Task: estimate the r2SCAN result for Ba3P14 (P21/c) (at 600 K).
Answer: frequency below which phonons contribute 50% of κ_L in 100 nm grains 30 1/cm and frequency below which phonons contribute 90% of κ_L in 100 nm grains 79 1/cm

Q: What does r2SCAN give for CdCu2SiTeSe3 (Cm) (at 300 K)?
A: The frequency below which phonons contribute 50% of κ_L in 100 nm grains is 35 1/cm and the frequency below which phonons contribute 90% of κ_L in 100 nm grains is 77 1/cm.

Task: estimate the r2SCAN result for Mg3SrSi2 (C2/m) (at 600 K).
Answer: frequency below which phonons contribute 50% of κ_L in 100 nm grains 53 1/cm and frequency below which phonons contribute 90% of κ_L in 100 nm grains 170 1/cm

Q: What does r²SCAN+U+rVV10 give for rhombohedral CrBr3 (at 300 K)?
A: The frequency below which phonons contribute 50% of κ_L in 100 nm grains is 53 1/cm and the frequency below which phonons contribute 90% of κ_L in 100 nm grains is 121 1/cm.

Q: What does r2SCAN give for SnZnTeO6 (P321) (at 600 K)?
A: The frequency below which phonons contribute 50% of κ_L in 100 nm grains is 65 1/cm and the frequency below which phonons contribute 90% of κ_L in 100 nm grains is 222 1/cm.

Q: What does r²SCAN+U give for MnAlO(PO4) (P21/c) (at 600 K)?
A: The frequency below which phonons contribute 50% of κ_L in 100 nm grains is 67 1/cm and the frequency below which phonons contribute 90% of κ_L in 100 nm grains is 276 1/cm.

Q: What does r2SCAN give for K3SbO3 (P213) (at 300 K)?
A: The frequency below which phonons contribute 50% of κ_L in 100 nm grains is 32 1/cm and the frequency below which phonons contribute 90% of κ_L in 100 nm grains is 112 1/cm.

Task: estimate the r2SCAN result for Ba2La4CuPtO10 (Cmmm) (at 600 K).
Answer: frequency below which phonons contribute 50% of κ_L in 100 nm grains 66 1/cm and frequency below which phonons contribute 90% of κ_L in 100 nm grains 416 1/cm